Crystal, Symmetry, Case, Functional, Remark, Result
Ca₃YIn₁₂, P4/mmm, -, DFT (r2SCAN), -, yttrium 4d occupation number per atom 2.3; occupied Y 4d band center relative to the Fermi level -2.17 eV; indium 5s occupation number per atom 1.3; occupied In 5s band center relative to the Fermi level -5.22 eV; indium 5p occupation number per atom 2.1; occupied In 5p band center relative to the Fermi level -2.84 eV
Hf₂Ni₂Rh₄B, I4/mmm, -, DFT (r2SCAN), -, unscreened Drude plasma energy 3.14 eV; unscreened plasma energy (minimum over polarisation directions) 2.67 eV; lowest plasmon energy 22.46 eV; percentage of solar radiation absorbed by an opaque slab 46 %; daylight transmittance of a 10 nm film 16 %; bandwidth of hyperbolic dispersion 0.00 eV
alpha-calcium pentafluoroaluminate, -, "Al-site Mg (Mg_Al), under the most favorable growth conditions for the defect", r2SCAN with HSE06 band edges, further charges may be stable, defect formation energy E^f for a mid-gap Fermi level -0.90 eV
SrCu₂Sn, R3̄m, -, MACE-MPA-0 (machine-learned potential), -, average volume per atom 24 Å³ per atom
CaGaAlSe4, P4/nbm, -, r2SCAN+rVV10, -, shear modulus G 23.0 GPa; elastic modulus (E) 57.8 GPa; Poisson's ratio σ 0.26; mass density 4.34 g/cc; bulk modulus of elasticity 38.7 GPa; universal anisotropy index A^U 1.0
vanadium disulfate, P1, -, r2SCAN+U, -, average volume per atom 13 Å³ per atom
Mn₄FeCo₃, Immm, -, DFT (r2SCAN), -, closest Mn–Co contact distance 2.46 angstrom; closest Fe–Co contact distance 2.48 angstrom; distance between nearest manganese atoms 2.51 angstrom
NbV₂C₂, R3̄m, -, DFT (r2SCAN), -, bulk modulus 243 GPa
FeNi₂InN, P4/mmm, -, r2SCAN + SOC, -, spin-only saturation magnetization μ₀M_s 0.46 T
Gd₂HfO₅, C2/c, -, DFT (r2SCAN), -, oxygen 2p occupation number per atom 4.9; band center ε_2p − E_VBM of occupied O states -1.71 eV
Sb₂TeSe₂, R3m, "Te 3d photoelectron line, reference: NiTe2, in space group 164", DFT (r2SCAN), -, binding energy with respect to the top of the valence band 572.48 eV; chemical shift of the core level -0.14 eV; core-level binding energy shift due to initial-state effects -0.45 eV; screening contribution to the core-level shift 0.31 eV
Cu₂HgSiTe₃S, Cm, Cu-site Co (Co_Cu), r2SCAN+rVV10 with HSE06 band edges, further charges may be stable, unpaired-spin count for q = +1 3; unpaired-spin count for q = 0 2
orthorhombic-I zirconium(IV) oxide, Pbca, "O-site C (C_O), 8c site (0.0, 0.02, 0.74), most favorable growth conditions for this defect", r2SCAN with HSE06 band edges, -, "E_f(q = +4, EF = E_VBM) -7.31 eV; E_f(q = +3, EF = E_VBM) -4.65 eV; E_f(q = +1, EF = E_VBM) 1.49 eV; E_f(q = -1, EF = E_VBM) 7.44 eV; E_f(q = -2, EF = E_VBM) 10.51 eV"
KNdZnTe₃, Cmcm, -, DFT (r2SCAN), -, average volume per atom 35 Å³ per atom
IrAsS, Pca2₁, -, hybrid DFT (HSE06), -, calculated band gap 2.2 eV
Pb(001) deposited on Co2Si-structured Ni₂Si(210), -, -, r2SCAN+rVV10, -, interfacial work of separation 1.60 J/m²; work of adhesion (lesser of the work of separation and twice the metal surface energy) 0.93 J/m²; Young–Dupré contact angle 0 deg; interface distance d_int 2.15 angstrom
Ag₂CdSiSeS₃, Cm, -, DFT (r2SCAN), -, strongest IR peak position 471 cm-1; IR intensity of the most intense mode 649 km/mol; total IR intensity 2392 km/mol; frequency of the highest polar LO mode 525 cm-1
Sr₂TaPt₇P₃, I4̄m2, -, DFT (r2SCAN), -, unscreened Drude plasma energy 2.69 eV; unscreened plasma energy (minimum over polarisation directions) 1.94 eV; lowest plasmon energy 14.71 eV; percentage of solar radiation absorbed by an opaque slab 49 %; daylight transmittance of a 10 nm film 27 %; bandwidth of hyperbolic dispersion 0.00 eV
GdGa2, P6/mmm, -, HSE12s, -, calculated band gap 0.0 eV
RbMgInP₂, C2/m, -, r2SCAN + SOC, -, r²SCAN energy gap with spin-orbit interaction 1.45 eV
RhNiSi₃Ge, Pm, -, optPBE-vdW, -, calculated band gap 0.0 eV
RhSbTe₄, P2/m, -, r2SCAN+rVV10, -, plasma frequency ωp 4.09 eV; RMS Fermi velocity 6.36 ×10⁵ m/s; resistivity–mean free path product (ρλ) 20.8 ×10⁻¹⁶ Ω m²; plasma frequency along the direction where it is lowest 3.76 eV; largest principal plasma frequency 4.40 eV; ρ0λ along the best axis 17.9 ×10⁻¹⁶ Ω m²
Ba₂CuMgSb₂F₁₄, P1̄, -, r2SCAN shifted to the HSE06 gap, -, static refractive index n(0) 1.56; electronic contribution to the dielectric constant 2.44; refractive index n (λ = 589 nm) 1.58; long-wavelength Δn 0.026; Δn(589 nm) 0.027; Abbe's number 60
Pd₅BiSe₂, -, two-dimensional (2D) nanosheet, DFT (r2SCAN), -, lattice constant a 4.175 angstrom; thickness excluding van der Waals radii 6.635 angstrom
double perovskite Sr₂ScSbO₆, P2₁/c, Sc vacancy (V_Sc), r2SCAN with HSE06 band edges, -, (2-/3-) thermodynamic transition level above the valence band edge 1.52 eV; (2-/3-) thermodynamic transition level below the conduction band edge 4.18 eV
Gd₃NbO₇(100) [Cmcm]/CaF₂(110) [Fm3̄m] junction, -, -, r2SCAN+rVV10 with HSE06 band edges, 4f levels left out, valence band discontinuity ΔEv (positive if higher in the film) 2.91 eV; conduction band discontinuity ΔEc (positive if higher in the film) -2.32 eV
Ca₆Au₂NS, P2₁/c, -, r2SCAN+rVV10, -, E_f -1.0 eV/atom
cubic yttrium sesquioxide, -, complex of Y-site Al and Y-site Al (Al_Y–Al_Y), hybrid DFT (HSE06), -, "binding energy of the complex (Fermi energy at mid-gap, positive = bound) 0.41 eV; binding energy of the complex (Fermi energy at the conduction band edge, positive = bound) 0.18 eV; binding energy of the complex (neutral defects, positive = bound) 0.41 eV"
Sr₂Cu₂ZnO₂Se₂, I4/mmm, -, DFT (r2SCAN), -, strongest IR peak position 285 cm-1; IR intensity of the most intense mode 1496 km/mol; total IR intensity 3891 km/mol; frequency of the highest polar LO mode 517 cm-1
YSI, Pmmn, -, hybrid DFT (HSE06), -, calculated Eg (monolayer) 3.77 eV
BaMoAsO₆, P312, -, r2SCAN+U, -, elastic tensor component C11 237 GPa; elastic tensor component C12 126 GPa; elastic tensor component C13 50.2 GPa; elastic tensor component C33 110 GPa; elastic tensor component C44 32.4 GPa; elastic tensor component C15 18.7 GPa
TaNb₂Au₂, I4/mmm, -, DFT (r2SCAN), -, L* (CIELAB colour) 79; CIELAB a* -1; yellowness (b*) 0.00; C* (CIELAB color) 1